* TaNbMoRh [P4mm]: WC near-Fermi-level density of states (DOS, window half-width ≈ 0.2 eV) 0.755 states/eV per atom, avg. Fermi velocity v<sub>F</sub> 3.906 10⁵ m/s
* TiWNi2Si2 [P21/m], (010) surface, 3.6 Å film: HSE06 near-Fermi-level density of states (DOS, window half-width ≈ 0.2 eV) 0.422 states/eV per atom